| crystal | symmetry | functional | remark | effective mass of electrons [m_0] |
|---|---|---|---|---|
| Al<sub>4</sub>BSb<sub>5</sub> | I-4m2, no. 119 | HSE06 hybrid DFT | - | 0.19 |
| AgCa<sub>2</sub>Br<sub>5</sub> | C2/c, no. 15 | r2SCAN meta-GGA | - | 0.35 |
| C20H14Cl2 | P21/c | r2SCAN+rVV10 | - | 3.30 |
| KMgMoCl<sub>6</sub> | P-31c, no. 163 | r2SCAN+U+rVV10 | - | 18.00 |
| CaMgCdF<sub>6</sub> | P4<sub>2</sub>nm, no. 102 | r2SCAN meta-GGA | - | 0.61 |
| Na<sub>2</sub>LiCrCl<sub>6</sub> | R3, no. 146 | r2SCAN+U | - | 5.20 |
| KNbSe2 | P63/mmc | r2SCAN meta-GGA | - | 0.86 |
| KVBrCl<sub>5</sub> | Imm2, no. 44 | DFT (PBEsol) | doubtful: the gap is so narrow that the bands may be inverted | 1.69 |
| La<sub>3</sub>Al<sub>2</sub>VO<sub>9</sub> | C2/m, no. 12 | r2SCAN+U | - | 2.30 |
| Dy<sub>2</sub>GeAt<sub>2</sub> | R-3m, no. 166 | r2SCAN+rVV10 | - | 0.35 |
| Sr<sub>2</sub>SeBr<sub>2</sub> | R-3m, no. 166 | r2SCAN+rVV10 | - | 0.71 |
| La<sub>2</sub>YNpO<sub>8</sub> | P2/m, no. 10 | r2SCAN meta-GGA | - | 3.90 |